Simulation summary

r2SCAN+rVV10 predicts that C6H8CdClO3P [C2/c, #15] has an elastic constant (C44) of 10.5 GPa, an elastic constant (C55) of 10.6 GPa, an elastic constant (C66) of 8.4 GPa, an elastic constant (C15) of 6.3 GPa, an elastic constant (C25) of -2.6 GPa and an elastic constant (C35) of -5.7 GPa.